Computed values

compound, space group, method, result
BaAg2Si2, I4/mmm, r²SCAN-L, unit cell volume (10 atoms) 219.7 Å³
SnGe2SeTe2, P-3m1, r²SCAN, volume of the unit cell (6 atoms) 160.8 Å³
Ge3Te4, R-3m, r²SCAN, "unit-cell volume (hexagonal axes, 21 atoms) 588.8 Å³"
simple cubic elemental phosphorus, -, vdW-DF3-opt2, cell volume V (1 atom) 14.71 Å³; volume per atom 14.71 Å³
Ru2BaBP, I4mm, r²SCAN, cell volume V 188.3 Å³; number of formula units Z 2; volume per atom 18.83 Å³
Cu5Ni, Cm, r²SCAN, volume of the unit cell (12 atoms) 134.9 Å³
RuHBrCl6, C2, r²SCAN+rVV10, unit cell volume 457.7 Å³; number of formula units Z 2; volume per atom 25.43 Å³
WAgCs2Cl6, Fm-3m, r²SCAN+rVV10, cell volume V 1090 Å³; number of formula units Z 4; volume per atom 27.24 Å³